Simulation summary

TaSi (tantalum silicide) (Cmmm) by PET-OMat-S (machine-learned potential) => conventional cell volume 63.41 Å³, number of formula units Z 2